trigonal Al6 Cu3 Rh1 (space group P3m1, No. 156); HSE06; lowest zone-centre optic mode frequency (negative when imaginary) 85.36 1/cm
tetragonal C1 In2 S1 (space group I-42d, No. 122); PBEsol; lowest zone-centre optic mode frequency (negative when imaginary) 70.82 1/cm
RaBaSe2 (space group R-3m); r2SCAN; lowest zone-centre optic mode frequency (negative when imaginary) 62.22 1/cm; mean electronic dielectric constant ε∞ 4.683; direction-averaged n(0) 2.164; linear birefringence (e-ray index minus o-ray index) 0.001
monoclinic ZnMoO4 (zinc molybdate) (space group P2/c, No. 13), -4.5% biaxial strain parallel to (100), zero out-of-plane strain; PET-OMat-S (machine-learned potential); lowest zone-centre optic mode frequency (negative when imaginary) 119.4 1/cm
monoclinic Ag4 Sn1 (space group C2/m, No. 12); PET-MAD-S 1.6 (machine-learned potential) (remark: doubtful); lowest zone-centre optic mode frequency (negative when imaginary) 72.96 1/cm
orthorhombic Ag1 Au1 Sn8 (space group C222, No. 21), biaxial ε∥ = +1%, (100) plane; PET-OMat-S (machine-learned potential); lowest zone-centre optic mode frequency (negative when imaginary) 24.89 1/cm
tetragonal Ac2 O4 Zn1 (space group I4/mmm, No. 139); PBEsol; lowest zone-centre optic mode frequency (negative when imaginary) 52.84 1/cm
monoclinic As1 S2 (space group C2/m, No. 12), constrained to the SbS2 lattice; PET-OMat-S+D3(BJ) (machine-learned potential); lowest zone-centre optic mode frequency (negative when imaginary) -143.2 1/cm
tetragonal Ge2 La2 O1 Y2 (space group I4/mmm, No. 139); PBEsol; lowest zone-centre optic mode frequency (negative when imaginary) 78.11 1/cm
orthorhombic BaO2 (barium peroxide) (space group Cmcm, No. 63), -2.4% axial strain in the [010] direction; GAM; lowest zone-centre optic mode frequency (negative when imaginary) 90.78 1/cm; mean electronic dielectric constant ε∞ 3.027; direction-averaged n(0) 1.740; vs measured: unstrained BaO2 (I4/mmm): refractive index = 1.85 (at 589 nm, greatest principal value)
monoclinic Ag1 Rb1 S2 Zn1 (space group C2/c, No. 15), constrained to the RbNaZnS2 lattice; r2SCAN; lowest zone-centre optic mode frequency (negative when imaginary) 23.38 1/cm; mean electronic dielectric constant ε∞ 5.094; direction-averaged n(0) 2.257
trigonal C1 Ge1 Si4 (space group P3m1, No. 156); PBEsol; lowest zone-centre optic mode frequency (negative when imaginary) 80.91 1/cm
Ti4GaSi (space group I422); r2SCAN; lowest zone-centre optic mode frequency (negative when imaginary) 127.8 1/cm
Hg2Zn3Se4Te (space group R3m), +1% biaxial strain in the (0001) plane; r2SCAN; lowest zone-centre optic mode frequency (negative when imaginary) 17.37 1/cm
tetragonal Ir2 Rh1 V1 (space group P4/mmm, No. 123), biaxial ε∥ = -1%, (110) plane; r2SCAN; lowest zone-centre optic mode frequency (negative when imaginary) 122.1 1/cm
trigonal Ta2 V4 W3 (space group P-3m1, No. 164); MACE-MPA-0 (machine-learned potential); lowest zone-centre optic mode frequency (negative when imaginary) 96.82 1/cm
monoclinic Hf1 Se5 Sn2 Te1 (space group Cm, No. 8), constrained to the HfPt2Se5Te lattice; r²SCAN+rVV10; lowest zone-centre optic mode frequency (negative when imaginary) 41.17 1/cm
rhombohedral TaS2 (tantalum disulfide) (space group R-3m, No. 166), strained +4.5% in shear between [11-20] and [1-100]; rev-vdW-DF2; lowest zone-centre optic mode frequency (negative when imaginary) 217.7 1/cm
Bi2O2Se (space group I4/mmm), +1% biaxial strain in the (100) plane; r2SCAN; lowest zone-centre optic mode frequency (negative when imaginary) -30.97 1/cm
tetragonal Li1 O4 Rb1 Te1 (space group I-4, No. 82); PBEsol; lowest zone-centre optic mode frequency (negative when imaginary) 85.92 1/cm; mean electronic dielectric constant ε∞ 2.675; direction-averaged n(0) 1.635; linear birefringence (e-ray index minus o-ray index) 0.025
trigonal Br3 Cs2 Rb1 (space group P-3m1, No. 164); PBEsol; lowest zone-centre optic mode frequency (negative when imaginary) 38.41 1/cm; mean electronic dielectric constant ε∞ 2.637; direction-averaged n(0) 1.624; linear birefringence (e-ray index minus o-ray index) 0.002
tetragonal Ga6 Hf1 Mg1 (space group P4/mmm, No. 123); PBEsol; lowest zone-centre optic mode frequency (negative when imaginary) 73.06 1/cm; 300 K lattice-scattering resistivity in the basal plane 19.76 μΩ·cm; c-axis resistivity due to electron-phonon scattering at 300 K 19.12 μΩ·cm; λep 0.620; electron mean free path at 300 K 6.422 nm
cubic Ir1 Mg1 Ru1 Ti1 (space group F-43m, No. 216); PET-MAD-S 1.6 (machine-learned potential); lowest zone-centre optic mode frequency (negative when imaginary) 171.9 1/cm
tetragonal Sb2 Sc1 V2 Zr1 (space group I4mm, No. 107); r2SCAN; lowest zone-centre optic mode frequency (negative when imaginary) 101.2 1/cm